When yttrium sulphate in R-3c, #167 is calculated with r2SCAN, the calculated V(∂E_g^dir/∂V) is -2.78 eV and the modulus of hydrostatic compression is 40.9 GPa.